DFT results

At the r²SCAN level, PtAuZn2 in #123 shows a unit cell volume (8 atoms) of 119.2 Å³. At the DFT-LDA level, HgZnSeTe in #156 shows a unit cell volume of 108.7 Å³ and a number of atoms in the cell of 4.